Computed values

rSCAN predicts that LaCrC2 (Amm2) has a net magnetic moment μ of 0.43 Bohr magnetons per atom.

r²SCAN predicts that NaEu2AlP3 (C2/m) has a net magnetic moment μ of 1.99 Bohr magnetons per atom.